First-principles data

formula & space group & system & method & remark & computed largest gap near E_F [eV] & computed E_gap (HOMO-LUMO) [eV] \\
\hline
tetragonal Cs2NaFeBr6 & I4/mmm & barium incorporated on the cesium sublattice, 1 in 6 & HSE06 & not the ground state; doubtful: the cell's symmetry or starting geometry may have kept it from a lower structure & 1.072 & 0.000 \\